First-principles data

Calculations on the lanthanum platinum arsenide LaPtAs in I4$_1$md, No. 109 with SevenNet-0 (machine-learned potential) yield a lowest zone-centre optic mode frequency (negative when imaginary) of 45.30 cm^-1.